r²SCAN gives a tin divacancy (V_Sn–V_Sn) in α-tin monoxide (P4/nmm) (remark: the host may rearrange around v_Sn–v_Sn(-2); v_Sn–v_Sn(-4) may not be converged) a (2-/4-) defect level above the top of the valence band of 0.11 eV.